{"formula": "ordered ZnSn₀.₅Ge₀.₅N₂", "sg": "Pmn2₁", "case": "(0 1 0) slab, terminated by Zn₂N₂ over SnGeN, from the bulk band edges", "xc": "DFT (r2SCAN)", "conduction band minimum below the vacuum level [eV]": 4.53}
{"formula": "spinel MgSc₂Se₄", "sg": "Fd-3m", "case": "(1 0 0) slab, terminated by a half-occupied layer of Mg over 2 Se, from the bulk band edges", "xc": "hybrid DFT (HSE06)", "conduction band minimum below the vacuum level [eV]": 4.09}
{"formula": "Ba₂NH", "sg": "R-3m", "case": "(10-14) slab, terminated by Ba over NH, from the bulk band edges", "xc": "hybrid DFT (HSE06)", "conduction band minimum below the vacuum level [eV]": 0.72}
{"formula": "β-LaS₂", "case": "(2 0 1) slab, terminated by S over S and 2 S, from the bulk band edges", "xc": "DFT (r2SCAN)", "conduction band minimum below the vacuum level [eV]": 3.80}
{"formula": "pseudobrookite-type MgTi₂O₅", "case": "(0 0 1) slab, terminated by a half-occupied layer of MgO over O, from the bulk band edges", "xc": "DFT (r2SCAN)", "conduction band minimum below the vacuum level [eV]": 3.08}
{"formula": "SrZr4(AsO4)6", "sg": "R-3", "case": "(01-12) surface, ending in As over O, from the bulk band edges", "xc": "DFT (r2SCAN)", "conduction band minimum below the vacuum level [eV]": 2.46}
{"formula": "1T-HfS₂", "sg": "P-3m1", "case": "(0001) slab, terminated by S over Hf, from the bulk band edges", "xc": "r²SCAN+rVV10", "conduction band minimum below the vacuum level [eV]": 5.19}
{"formula": "Cu5Sc5O13", "sg": "P1", "case": "(211) surface, ending in O over 2 O, from the bulk band edges", "xc": "DFT (r2SCAN)", "conduction band minimum below the vacuum level [eV]": 5.00}
{"formula": "double perovskite CaFeTi₂O₆", "case": "(1 0 0) slab, terminated by 3 O over O, from the bulk band edges", "xc": "hybrid DFT (HSE06)", "conduction band minimum below the vacuum level [eV]": 3.99}
{"formula": "Li₂AlO(BO₃)", "sg": "P2₁/c", "case": "(1 0 0) slab, terminated by O over Li, from the bulk band edges", "xc": "DFT (r2SCAN)", "conduction band minimum below the vacuum level [eV]": 1.58}
{"formula": "MgInGaTe₄", "sg": "I-4", "case": "(0 0 1) slab, terminated by a half-occupied layer of In over 2 Te, from the bulk band edges", "xc": "hybrid DFT (HSE06)", "conduction band minimum below the vacuum level [eV]": 3.28}
{"formula": "CuMg2(PO4)2", "sg": "P-1", "case": "(011) surface, ending in Mg over O, from the bulk band edges", "xc": "hybrid DFT (HSE06)", "conduction band minimum below the vacuum level [eV]": 3.82}
{"formula": "Ag2PbO2", "sg": "C2/c", "case": "(31-2) surface, ending in half a plane of Ag over O, from the bulk band edges", "xc": "DFT (r2SCAN)", "conduction band minimum below the vacuum level [eV]": 3.56}
{"formula": "Ca3SnS4", "sg": "P4/mmm", "case": "(111) surface, ending in half a plane of SnS over CaS, from the bulk band edges", "xc": "hybrid DFT (HSE06)", "conduction band minimum below the vacuum level [eV]": 2.74}
{"formula": "SrCaYRuO6", "sg": "Pc", "case": "(010) surface, ending in O over O and Ca, from the bulk band edges", "xc": "hybrid DFT (HSE06)", "conduction band minimum below the vacuum level [eV]": 4.02}
{"formula": "Ag₃AsSe₄", "sg": "Pmn2₁", "case": "(1 0 0) slab, 15.9-Å-thick slab", "xc": "hybrid DFT (HSE06)", "conduction band minimum below the vacuum level [eV]": 4.04}
{"formula": "NaP", "sg": "P2₁2₁2₁", "case": "(0 0 1) slab, 15.1-Å-thick slab", "xc": "r²SCAN+rVV10", "conduction band minimum below the vacuum level [eV]": 1.27}
{"formula": "ordered InGaS₁.₅Se₁.₅", "sg": "C2", "case": "(1 0 0) slab, 19.0-Å-thick slab", "xc": "vdW-DF-cx", "conduction band minimum below the vacuum level [eV]": 5.50}
{"formula": "YbHCl", "sg": "P4/nmm", "case": "(0 0 1) slab, terminated by Cl over Yb, from the bulk band edges", "xc": "hybrid DFT (HSE06)", "conduction band minimum below the vacuum level [eV]": 2.33}
{"formula": "AlCl₃", "sg": "C2/m", "case": "(0 0 1) slab, terminated by 3 Cl over 2 Al, from the bulk band edges", "xc": "r²SCAN+rVV10", "conduction band minimum below the vacuum level [eV]": 2.31}
{"formula": "Ga₂AlPAs₂", "sg": "Imm2", "case": "(0 1 0) slab, 5.9-Å-thick slab", "xc": "DFT (PBEsol)", "conduction band minimum below the vacuum level [eV]": 5.13}
{"formula": "CeS2", "sg": "P4/nmm", "case": "(100) surface, 8.0 Å film", "xc": "hybrid DFT (HSE06)", "remark": "doubtful: this k-mesh is coarse for a metal", "conduction band minimum below the vacuum level [eV]": 5.88}